Calculations on Bi1 Si1 Te3 (P3̄1m) (at T = 300 K) with r2SCAN+rVV10 yield a cubic-to-harmonic force ratio in percent at classical thermal displacements of 19, a four-phonon percentage of the total scattering rate of heat-carrying phonons of 8 and a coherences' conductivity κ_C as a percentage of total lattice thermal conductivity of 3.